cubic Pt9Si2As6 (Fm-3m), (111)-oriented surface by r2SCAN+rVV10 => vacuum work function 4.67 eV
cubic ScCu4Sn (F-43m), (110)-oriented surface, terminated by ScCu2Sn over 2 Cu by DFT-r2SCAN => vacuum work function 4.00 eV
tetragonal PrMn4Al8 (I4/mmm), (101)-oriented surface, terminated by Al over Al and Mn2Al2 by DFT-r2SCAN => vacuum work function 4.43 eV
orthorhombic ordered TiGe1.5Si0.5 (Pmma), (010)-oriented surface, terminated by TiGeSi over TiGe2 by DFT-r2SCAN => vacuum work function 4.42 eV